When AgF (Fm-3m) is measured, the density is 7.076 g/cm³ (293 K) and the cohesive energy is 136 kcal/mol (six-coordinate structure). We ran r2SCAN+rVV10 on rock-salt AgF in Fm-3m, #225 and found that its density is 7.23 g/cm³, its energy above competing phases is 30 meV/atom and its cohesive energy is 3.17 eV/atom.

When ZrBr in R-3m, #166 is calculated with r2SCAN+rVV10, the density is 5.66 g/cm³, the energy above competing phases is -45 meV/atom, the cohesive energy is 4.91 eV/atom and the states at Fermi level is 0.16 per eV per atom.